DFT results

Q: What does r2SCAN+rVV10 give for F-43m ZnS(110) on Pm-3m K3AuO(110)?
A: The work of separation is 1.00 J/m², the shortest distance across is 1.87 Å and the interface dipole is 3.87 eV.

Task: estimate the r2SCAN+rVV10 result for the orthorhombic InGaN2(110) [wurtzite (10-10)]/orthorhombic AlInN2(110) [wurtzite (10-10)] interface, lattice match 2.
Answer: work of separation 3.84 J/m², shortest distance across 1.91 Å and interface dipole 0.228 eV

Q: What does r2SCAN+rVV10 give for the ZrTe homobilayer (remark: this method failed a lab check: work of separation)?
A: The work of separation is 0.489 J/m².

Q: What does r2SCAN+rVV10 give for Rh(111) on a Sc2Si2O7(110) substrate (remark: this method failed a lab check: a work of adhesion's change between two substrates)?
A: The work of separation is 1.12 J/m², the work of adhesion (at most twice the metal's surface energy) is 1.12 J/m² and the contact angle is 125 degrees.

Q: What does r2SCAN+rVV10 give for the C11b TaNi2(110)/cubic HoTl(111) interface?
A: The work of separation is 2.76 J/m², the shortest distance across is 2.44 Å and the contact potential is 1.91 eV.

Q: What does r2SCAN+rVV10 give for the orthorhombic Ti3B4(001)/cubic CdSe(110) interface, lattice match 2 (remark: this method failed a lab check: work of separation)?
A: The work of separation is 1.70 J/m².

Task: estimate the r2SCAN+rVV10 result for the orthorhombic ScAlN2(100) [wurtzite (11-20)]/orthorhombic ZnAs(001) interface.
Answer: work of separation 1.28 J/m², shortest distance across 1.91 Å and interface dipole -0.250 eV

Q: What does r2SCAN+rVV10 give for the hexagonal SrPd5(0001)/anti-ThCr2Si2-type La2BiO2(103) interface?
A: The work of separation is 2.01 J/m², the shortest distance across is 2.11 Å and the contact potential is 1.47 eV.

Task: estimate the r2SCAN+rVV10 result for Sb(0001) on VC(001) (rock salt structure).
Answer: work of separation 0.67 J/m², contact angle 0 degrees and spacing 2.66 Å

Task: estimate the r2SCAN+rVV10 result for the orthorhombic SrSn(010)/rhombohedral Sb2TeSe2(0001) interface (remark: this method failed a lab check: work of separation).
Answer: work of separation 0.67 J/m²

Q: What does r2SCAN+rVV10 give for the cubic RhSi(100)/hexagonal CdSe(11-20) interface (remark: this method failed a lab check: work of separation)?
A: The work of separation is 0.86 J/m².

Task: estimate the r2SCAN+rVV10 result for P21/c Pt5Se4(001) on F-43m InSb(110) (remark: this method failed a lab check: work of separation).
Answer: work of separation 0.83 J/m²

Task: estimate the r2SCAN+rVV10 result for the rhombohedral YOF(0001)/hexagonal BaAgSb(0001) interface.
Answer: work of separation 0.27 J/m², shortest distance across 2.86 Å and interface dipole 0.15 eV

Q: What does r2SCAN+rVV10 give for the body-centered cubic Mo(100)/body-centered cubic Li(100) interface?
A: The work of separation is 2.03 J/m², the shortest distance across is 2.73 Å and the contact potential is 0.848 eV.

Q: What does r2SCAN+rVV10 give for the Co2Si-type Ni2Ge(001)/hexagonal YGa2(0001) interface?
A: The work of separation is 3.59 J/m², the shortest distance across is 2.69 Å and the contact potential is 0.98 eV.

Q: What does r2SCAN+rVV10 give for R-3m KErTe2(0001) on P63/mmc WSe2(0001)?
A: The work of separation is 0.281 J/m², the shortest distance across is 3.28 Å and the interface dipole is -2.23 eV.